First-principles data

| formula | symmetry | system | observed | functional | remark | result |
|---|---|---|---|---|---|---|
| Ga2Mn | #123 | - | - | DFT (r2SCAN) | - | max. atomic moment 3.45 Bohr magnetons; net magnetization 0.00 T; magnitude of the spin polarization at the Fermi level 0.00 %; lowest energy among non-FM spin configurations, referenced to FM -6 meV per magnetic atom |
| 2H-tungsten diselenide | - | (0001) in-plane biaxial strain of +0.75% | - | rev-vdW-DF2 | - | strain energy Es 1.334 meV per atom; half-trace of the in-plane stress tensor (compression negative) 1.634 GPa |
| Al2Te2Se | #44 | at a temperature of 300 K | - | r2SCAN+rVV10 | - | lattice thermal conductivity κL in the a direction 9.7 W/m·K; LTC along the b-axis 6.1 W/m·K; LTC along the c-axis 4.5 W/m·K |
| O-Al-Mg glass (28.6 at.% Al and 14.3 at.% Mg, balance O) | - | Sb on the Al site | - | hybrid DFT (HSE06) | this method missed its lab check; a learned potential made the glass | σ[ε_vert(+2→+1) − E_VBM] over sites 0.48 eV; σ[ε_vert(+1→+2) − E_VBM] over sites 0.60 eV; σ[ε_vert(+1→0) − E_VBM] over sites 0.54 eV; σ[ε_vert(0→+1) − E_VBM] over sites 0.40 eV; σ[ε_vert(-1→0) − E_VBM] over sites 0.57 eV |
| PdNbTi | #129 | - | - | DFT (r2SCAN) | - | energy width ΔE of the hyperbolic window 0.00 eV; mean interband ε″ (800–2500 nm) 52 |
| Mo2O11P2 | #11 | - | - | DFT (r2SCAN) | - | E_above_hull 7 meV per atom; atomisation energy per atom 5.47 eV atom⁻¹; D_calc 3.42 g/cm3 |
| Al11Ga3 | #71 | - | - | DFT (r2SCAN) | - | energy width ΔE of the hyperbolic window 0.00 eV; mean interband ε″ (800–2500 nm) 120 |
| Ba3MgTa2O9 | P-3m1 | on the r2SCAN structure | - | HSE06 with spin-orbit coupling | - | calculated energy gap 4.81 eV |
| Cd2HgO3 | #166 | - | - | DFT (r2SCAN) | - | ∂Eg/∂p 12.7 meV/GPa; calculated change in band gap per unit volumetric strain -1.34 eV; calculated dE_g^dir/d ln V -1.56 eV; hydrostatic bulk modulus 106 GPa |
| Eu4N2HBr | R-3m | - | - | DFT (r2SCAN) | - | asymmetry parameter η of the Br EFG tensor 0.00; Br quadrupolar coupling constant CQ (absolute value) 76.5 MHz; highest nuclear quadrupole resonance frequency of bromine 38.2 MHz |
| Y2NBrF | #164 | - | - | r2SCAN+D4 | - | smallest principal plasma frequency ħω_p 0.63 eV; intermediate-to-maximum principal plasma frequency ratio 1; flat-surface solar absorptance 62 % |
| TiAl3-type Ga3Nb | - | -0.8% [001] uniaxial strain | unstrained Ga3Nb (TiAl3 type (DO22), I4/mmm): a = 3.79 Å | DFT (r2SCAN) | - | lattice parameter a 3.796 Å; lattice constant c 8.651 Å; D_calc 8.048 g/cm3; mean nearest-neighbour distance 2.684 Å; minimum distance from Ga to its nearest neighbors 2.684 Å; maximum distance from Ga to its first-shell neighbors 2.877 Å |
| PuNa4O5 | #87 | - | - | DFT (r2SCAN) | - | me* (DOS) 14 m₀; effective density of states in the conduction band at 300 K 1.4e+21 cm^-3; energy of the next same-spin conduction band above the lowest conduction band 0.13 eV; effective hole mass for density of states calculations 29 m₀; valence band effective density of states Nv at 300 K 3.8e+21 cm^-3; splitting between the top valence band and the next same-spin band 0.75 eV |
| HfSi2 on InAlAs2(001) | - | - | - | r2SCAN with HSE06 band edges | this method failed a lab check: a barrier's change between two contacts on one III–V crystal; this method failed a lab check: a barrier's change between two nitrides or other such compounds on Si or Ge | φBn 0.42 eV; φBp 0.94 eV |
| Bi2In2Mg | #8 | - | - | r2SCAN+rVV10 | - | magnesium electric field gradient (Vzz) 1.00 ×10²¹ V/m²; asymmetry parameter η of the Mg EFG tensor 0.51; Mg quadrupolar coupling constant CQ (absolute value) 4.79 MHz; highest nuclear quadrupole resonance frequency of magnesium 1.37 MHz |
| NaSn2(PO4)3 | R-3c | O vacancy, site 36f at 0.02 0.19 0.91 | - | r2SCAN with HSE06 band edges | further charges may be stable | zero-phonon line (ZPL) for hole capture at q = +1 2.76 eV |
| Co2K5S4Br | #107 | - | - | DFT-PBEsol | doubtful | conduction-band effective mass 2.05 m₀ |
| FeBiTe | P21/c | - | - | hybrid DFT (HSE06) | - | mean distance between the bismuth site and the 4 closest atoms 2.767 Å |
| InGaZnO4 (IGZO) | #10 | N on the O site neighboring N on the O site, alloy with ordered site occupancy | - | PBE0 | N_O–N_O(+4) can rearrange into a lower defect; N_O–N_O(+4) may not be converged; N_O(+4) may not be converged | pairing energy for (N_O-N_O)[+4] from N_O[0] + N_O[+4] (positive means attraction) 3.25 eV |
| Ba2Al3Si | Pmm2 | - | - | DFT (r2SCAN) | - | Ba 5d PDOS at EF (states/eV/Ba atom) 0.75; Al 3p PDOS at EF (states/eV/Al atom) 0.42; Si 3p PDOS at EF (states/eV/Si atom) 0.18 |
| ordered Sc0.75Al0.25N | #221 | pressurized to 15 GPa | - | GW (G₀W₀@HSE06) | - | calculated energy gap 1.63 eV |
| TaMnCa2O6 | #2 | - | - | r2SCAN+U | - | single-crystal elastic constant C11 260 GPa; single-crystal elastic constant C12 109 GPa; single-crystal elastic constant C13 104 GPa; single-crystal elastic constant C22 273 GPa; single-crystal elastic constant C23 113 GPa; single-crystal elastic constant C33 317 GPa |
| Zr2SiGeO8 | I-4m2 | - | - | DFT-PBEsol | - | static dielectric constant ε0 14.2 |
| GaVHf | #74 | - | - | DFT (r2SCAN) | - | V quadrupolar coupling constant CQ (absolute value) 2.93 MHz; highest nuclear quadrupole resonance frequency of vanadium 0.622 MHz; gallium electric field gradient (Vzz) 9.58 ×10²¹ V/m²; asymmetry parameter η of the Ga EFG tensor 0.39; Ga quadrupolar coupling constant CQ (absolute value) 39.6 MHz; highest nuclear quadrupole resonance frequency of gallium 20.3 MHz |